First-principles data

RbLiNd2S4 [Cmcm] was studied in r²SCAN+rVV10, where its nearest neighbours (Li–S) equals 2.39 Å, its nearest neighbours (Nd–S) equals 2.81 Å and its nearest neighbours (Rb–S) equals 3.31 Å. Within r²SCAN, Ag15ZnIn4 [P4/mmm, #123] is found to have a nearest neighbours (Ag–Ag) of 2.83 Å, a nearest neighbours (Ag–Zn) of 2.83 Å and a nearest neighbours (Ag–In) of 2.95 Å.